compound & symmetry & system & functional & result & experiment \\
\hline
AuRh$_3$ & P$\bar{6}$m2, No. 187 & - & DFT-PBEsol & average DOS within approximately ±0.2 eV of the Fermi level 1.647 states/eV per atom; average Fermi velocity 2.932 10⁵ m/s; Hill shear modulus 74.52 GPa; Young's modulus E in the Hill approximation 203.2 GPa; second-order elastic constant C$_{11}$ 385.5 GPa; second-order elastic constant C$_{12}$ 186.7 GPa & - \\
B$_4$HfTi & Pmmm, No. 47 & - & r2SCAN+SOC & average DOS within approximately ±0.2 eV of the Fermi level 0.115 states/eV per atom & - \\
AlCo$_2$Si & P4/mmm, No. 123 & - & LDA (VWN) & average DOS within approximately ±0.2 eV of the Fermi level 0.611 states/eV per atom; average Fermi velocity 3.182 10⁵ m/s; spin polarization around the Fermi energy 1.11 %; highest spin magnetic moment among all atomic sites 0.444 μ_B & - \\
ZrHfS3Te & P3m1 & - & rSCAN & average DOS within approximately ±0.2 eV of the Fermi level 0.225 states/eV per atom & - \\
Ti2MoS5Se & Cm & - & r2SCAN+D3(BJ) & average DOS within approximately ±0.2 eV of the Fermi level 0.433 states/eV per atom & - \\
Co$_4$SbSc$_5$ & P4/mmm, No. 123 & - & mBEEF & average DOS within approximately ±0.2 eV of the Fermi level 0.446 states/eV per atom; spin polarization around the Fermi energy 9.94 %; highest spin magnetic moment among all atomic sites 1.120 μ_B & - \\
HfNbTi2C4 & Cmmm & - & DFT-HSE06 & average DOS within approximately ±0.2 eV of the Fermi level 0.173 states/eV per atom & - \\
BiO$_2$Y$_2$ & I4/mmm, No. 139 & +1.2% [100] uniaxial strain & DFT (LDA) & average DOS within approximately ±0.2 eV of the Fermi level 0.119 states/eV per atom; elastic strain energy 0.651 meV atom⁻¹; uniaxial tensile stress (negative in compression) 0.962 GPa & - \\
TiW & P2$_1$/m, No. 11 & - & DFT-HSE06 & average DOS within approximately ±0.2 eV of the Fermi level 0.811 states/eV per atom; average Fermi velocity 4.022 10⁵ m/s & - \\
AuMgPdY & - & thin film exposing the (110) face, ≈12 Å thick, Au → Ag substitution at the outermost Au sites & rev-vdW-DF2 & average DOS within approximately ±0.2 eV of the Fermi level 0.609 states/eV per atom & - \\
B$_4$Co$_2$LaRu$_2$Y & C222, No. 21 & +1.5% [100] uniaxial strain & DFT-PBEsol & average DOS within approximately ±0.2 eV of the Fermi level 0.275 states/eV per atom; elastic strain energy 2.760 meV atom⁻¹; uniaxial tensile stress (negative in compression) 4.509 GPa & - \\
ScTaPt4Ga2 & P-6m2 & - & optB88-vdW & average DOS within approximately ±0.2 eV of the Fermi level 0.462 states/eV per atom & - \\
BaPtAu4 & Cmmm & at 2 GPa & optB88-vdW & average DOS within approximately ±0.2 eV of the Fermi level 0.296 states/eV per atom & - \\
CaGa$_2$La$_2$Ni$_4$ & C2/m, No. 12 & under +1.5% shear between [001] and [010] & DFT-PBEsol & average DOS within approximately ±0.2 eV of the Fermi level 0.623 states/eV per atom; elastic strain energy 0.569 meV atom⁻¹; shear stress σ$_s$ 0.622 GPa & - \\
CaCu$_2$In & Fm$\bar{3}$m, No. 225 & - & DFT (LDA) & average DOS within approximately ±0.2 eV of the Fermi level 0.469 states/eV per atom; average Fermi velocity 7.319 10⁵ m/s & - \\
S$_2$Sc$_3$ & R$\bar{3}$m, No. 166 & - & SCAN & average DOS within approximately ±0.2 eV of the Fermi level 0.845 states/eV per atom & - \\
D019 GeMn$_3$ & - & +2.4% equibiaxial strain in (0001) & WC & average DOS within approximately ±0.2 eV of the Fermi level 0.971 states/eV per atom; spin polarization around the Fermi energy -16.92 %; highest spin magnetic moment among all atomic sites 2.885 μ_B & unstrained GeMn3 (D0_19, P63/mmc): ordered moment = 2.4 μB (for Mn, 77 K, composition Mn3.4Ge) \\
Pd$_4$Te & P$\bar{4}$2$_1$c, No. 114 & - & LDA (VWN) & average DOS within approximately ±0.2 eV of the Fermi level 0.421 states/eV per atom & - \\
CoFe$_4$Sn$_2$ & R$\bar{3}$m, No. 166 & at a pressure of 12 GPa & DFT-r2SCAN & average DOS within approximately ±0.2 eV of the Fermi level 0.467 states/eV per atom; spin polarization around the Fermi energy -30.84 %; highest spin magnetic moment among all atomic sites 2.757 μ_B & - \\
Co$_2$Ge$_2$Si & P$\bar{3}$m1, No. 164 & - & DFT-PBEsol & average DOS within approximately ±0.2 eV of the Fermi level 0.496 states/eV per atom & - \\
AsGa$_2$N & R3m, No. 160 & - & r2SCAN+rVV10 & average DOS within approximately ±0.2 eV of the Fermi level 0.109 states/eV per atom & - \\
Heusler Co$_2$FeIn & Fm$\bar{3}$m, No. 225 & - & DFT-HSE06 & average DOS within approximately ±0.2 eV of the Fermi level 0.504 states/eV per atom; spin polarization around the Fermi energy -55.22 %; highest spin magnetic moment among all atomic sites 3.349 μ_B & - \\
MnCo2Pb & Fm-3m & -1.5% uniaxial strain along [001] & PBEsol+SOC & average DOS within approximately ±0.2 eV of the Fermi level 0.364 states/eV per atom; highest spin magnetic moment among all atomic sites 3.222 μ_B; maximum magnitude of the site-projected orbital moment 0.044 μ_B & - \\
Fe$_3$Ni$_2$Pt & P3m1, No. 156 & - & DFT (LDA) & average DOS within approximately ±0.2 eV of the Fermi level 1.076 states/eV per atom; spin polarization around the Fermi energy -55.60 %; highest spin magnetic moment among all atomic sites 2.652 μ_B & - \\